Computed values

1. AlO(OH) (space group Pmn21): a switching path (energies and Berry phases in r2SCAN) intrinsic coercive field 22.4 MV/cm
2. MoO₃·H₂O (space group P2₁): a switching path (energies and Berry phases in r2SCAN) intrinsic coercive field 16.5 MV/cm
3. WOSCl (space group C2): a switching path (energies and Berry phases in r2SCAN) intrinsic coercive field 1.5 MV/cm
4. ZrSn₂F₈ (space group C2/m): a symmetry test for polarity (on r2SCAN+rVV10's structure) intrinsic coercive field 0.0 MV/cm
5. Al₄CrO₅(OH)₅ (space group Pnma): a symmetry test for polarity (on r2SCAN+rVV10's structure) intrinsic coercive field 0.0 MV/cm
6. CeZr2O6 (space group Pca21): a switching path (energies and Berry phases in r2SCAN) intrinsic coercive field 10.3 MV/cm
7. KOH (space group Cmc21): a switching path (energies and Berry phases in r2SCAN+rVV10) intrinsic coercive field 27.5 MV/cm
8. Ca2SnGe3Te6 (space group Pm): a switching path intrinsic coercive field 5.3 MV/cm
9. K₅Ti₃O₆F₅ (space group P2₁): a switching path (energies and Berry phases in r2SCAN+rVV10) intrinsic coercive field 1.6 MV/cm
10. H3PO2 (space group Cmc21): a switching path (energies and Berry phases in r2SCAN+rVV10) intrinsic coercive field 5.2 MV/cm
11. CsLaGeTe₄ (space group P2₁): a switching path (energies and Berry phases in r2SCAN) intrinsic coercive field 10.3 MV/cm